| Compound | Space group | System | Theory | Hole mobility from full matrix elements [cm²/(V s)] |
|---|---|---|---|---|
| AgSe | Pa3̄, cubic | carriers: holes | full matrix elements in PBEsol, on HSE06's bands | 3 |